| crystal | space group | method | result |
|---|---|---|---|
| K2Ti(BO3)2 | R-3m | DFT (r2SCAN) | unit cell volume (hexagonal axes) 389.7 Å³; number of atoms in the cell 33 |
| In<sub>2</sub>S<sub>3</sub> | Cmc2<sub>1</sub>, no. 36 | rVV10 | conventional cell volume (Z = 4) 494.4 Å³ |
| Fe<sub>2</sub>Pd<sub>2</sub>Pt<sub>5</sub> | C2/m, no. 12 | DFT (r2SCAN) | volume of the unit cell 264.6 Å³; number of formula units Z 2 |
| K3GaH6 | Fm-3m | HSE12s | cell volume 618.7 Å³; number of formula units Z 4 |
| MgGe3Te4 | R-3m | r²SCAN+rVV10 | unit-cell volume (hexagonal axes, 24 atoms) 631.9 Å³ |
| In<sub>3</sub>GaSb<sub>4</sub> | P-43m, no. 215 | PET-OMAD-S (machine-learned potential) | cell volume 264.0 Å³; number of formula units Z 1 |
| La<sub>3</sub>Th<sub>9</sub>Sb<sub>13</sub>Te<sub>3</sub> | R3, no. 146 | r²SCAN+rVV10 | conventional cell volume (hexagonal axes) 2561 Å³; number of atoms in the cell 84 |
| MgInAlSe<sub>4</sub> | I-4, no. 82 | DFT-PBEsol | unit cell volume (Z = 2) 373.9 Å³ |
| Cd4SSe3 | Cmmm | SOGGA | volume of the conventional unit cell 343.1 Å³; number of atoms in the cell 16; volume per atom 21.44 Å³ |
| ordered In<sub>1.5</sub>Al<sub>1.5</sub>NSb<sub>2</sub> | P3m1, no. 156 | PET-MAD-S 1.6 (machine-learned potential) | unit cell volume (12 atoms) 300.1 Å³ |
| MgCd3Se4 | P3m1 | WC | cell volume (8 atoms) 224.0 Å³ |
| 1T-NbTe2 | P-3m1 | r²SCAN+rVV10 | unit cell volume (Z = 1) 81.72 Å³ |
| BeTe | F-43m, no. 216 | DFT-PBE | conventional cell volume 182.1 Å³; number of formula units Z 4; volume per atom 22.77 Å³ |
| LiZnGe | P6<sub>3</sub>mc, no. 186 | DFT-PBEsol | unit-cell volume 94.89 Å³; number of atoms in the cell 6 |
| Ca2RhGa12 | P4/mmm | DFT (r2SCAN) | unit cell volume 286.8 Å³; number of formula units Z 1 |
| Mn<sub>3</sub>Fe<sub>2</sub>VO<sub>8</sub> | R3m, no. 160 | r²SCAN+U | unit-cell volume (hexagonal axes, Z = 3) 471.7 Å³ |